r2SCAN predicts that Mo2Rh3Pt3 (P-6m2, No. 187) has a volume of the conventional unit cell (8 atoms) of 117.0 Å³.
r2SCAN predicts that GeScSbSe4 (I-4m2, No. 119) has a volume of the conventional unit cell of 348.3 Å³, a number of formula units Z of 2 and a volume per atom of 24.88 Å³.
r2SCAN predicts that Pt2Al3 (P-3m1) has a volume of the conventional unit cell (Z = 1) of 79.90 Å³.
PET-MAD-S 1.6 (machine-learned potential) predicts that B1 HfC has a volume of the conventional unit cell of 100.0 Å³ and a number of formula units Z of 4.
PBEsol predicts that Mg3PtAl3Ge2 (P-62m, No. 189) has a volume of the conventional unit cell of 157.2 Å³ and a number of atoms in the cell of 9.
PBE predicts that delta1-MoN has a volume of the conventional unit cell of 20.30 Å³, a number of atoms in the cell of 2 and a volume per atom of 10.15 Å³.
PBEsol predicts that SrRh2P2 (P3221, No. 154) has a volume of the conventional unit cell of 270.6 Å³ and a number of formula units Z of 3.
r²SCAN+U gives MnGe(BO3)2 (R-3, No. 148) a volume of the conventional unit cell (hexagonal axes, 30 atoms) of 276.0 Å³.
HSE06+D3 predicts that Pb2Bi2Te4S (P-3m1, No. 164) has a volume of the conventional unit cell of 277.0 Å³, a number of formula units Z of 1 and a volume per atom of 30.78 Å³.
r2SCAN predicts that ZnIn6Ga3 (P21/c, No. 14) has a volume of the conventional unit cell of 464.6 Å³ and a number of formula units Z of 2.
r2SCAN predicts that GaAl3P3As (Pm) has a volume of the conventional unit cell of 168.1 Å³, a number of formula units Z of 1 and a volume per atom of 21.01 Å³.
r2SCAN gives Yb6NbO12 (R-3, No. 148) (remark: doubtful: two programs disagree under PBEsol) a volume of the conventional unit cell (hexagonal axes) of 733.4 Å³ and a number of formula units Z of 3.